First-principles data

| compound | space group | method | result |
|---|---|---|---|
| NaLiCdTe2 | P3m1, trigonal | r2SCAN+rVV10 | net magnetic moment 0.00 μB/formula unit |
| LiMgGaH6 | C2 | DFT-PBEsol | magnetic moment per formula unit 0.00 μB |
| LiNiO2 | I41/a | r2SCAN+U | net moment per formula unit 0.00 μB |
| BPH3F5 | P21/m | r2SCAN+D4 | net magnetic moment 0.00 μB/formula unit |